First-principles data

When WBa$_{3}$O$_{6}$ in No. 225 is calculated with PBE, the volume of the conventional unit cell is 714.6 Å³ and the number of formula units Z is 4.

When RhLaGe in No. 109 is calculated with PBEsol, the volume of the conventional unit cell (12 atoms) is 263.6 Å³.

We ran PBE on ordered MgS$_{0.5}$Te$_{0.5}$ in No. 156 and found that its volume of the conventional unit cell (4 atoms) is 113.2 Å³ and its volume per atom is 28.30 Å³.

We ran r2SCAN on Cd$_{4}$HgSeTe$_{4}$ in No. 160 and found that its volume of the conventional unit cell (hexagonal axes) is 1019 Å³ and its number of atoms in the cell is 30.

When Na$_{2}$Ca$_{4}$O$_{10}$ in No. 14 is calculated with r2SCAN, the volume of the conventional unit cell (32 atoms) is 399.0 Å³.

We ran PBE on SnTiCaSrO$_{6}$ in No. 82 and found that its volume of the conventional unit cell (Z = 2) is 252.0 Å³ and its volume per atom is 12.60 Å³.

We ran PBE on Ni$_{11}$CeSb in No. 44 and found that its volume of the conventional unit cell (Z = 2) is 335.4 Å³.

When V$_{5}$Si$_{3}$ in No. 62 is calculated with r2SCAN, the volume of the conventional unit cell is 424.3 Å³ and the number of atoms in the cell is 32.

When Pd$_{5}$ScAs in No. 123 is calculated with SCAN+rVV10, the volume of the conventional unit cell is 109.8 Å³ and the number of formula units Z is 1.

When B20 CoSi in P213 is calculated with GFN1-xTB (tight binding), the volume of the conventional unit cell (Z = 4) is 91.93 Å³.

When YInGa2Al2N6 in Cm is calculated with MACE-MPA-0 (machine-learned potential), the volume of the conventional unit cell is 312.9 Å³ and the number of atoms in the cell is 24.

We ran r2SCAN+U on Ca10CoCr9O38(O2) in P1 and found that its volume of the conventional unit cell is 822.6 Å³ and its number of atoms in the cell is 60.

We ran PBEsol on NiRh$_{2}$Se$_{6}$ in No. 12 and found that its volume of the conventional unit cell is 329.5 Å³ and its number of formula units Z is 2.

When ordered NbGe$_{0.75}$Sn$_{0.25}$ in No. 6 is calculated with PET-OMAD-S (machine-learned potential), the volume of the conventional unit cell (8 atoms) is 149.0 Å³ and the volume per atom is 18.63 Å³.

We ran rMS-RPBEl on LaRu2As2 in I4/mmm and found that its volume of the conventional unit cell is 186.8 Å³ and its number of formula units Z is 2.

When WTiSi4 in P-1 is calculated with PBE, the volume of the conventional unit cell (Z = 1) is 83.66 Å³.